Calculated properties

crystal	space group	theory	cell volume per atom [A^3/atom]
Mg₂Zr₂Zn	I4/mmm	MACE-MPA-0 (machine-learned potential)	21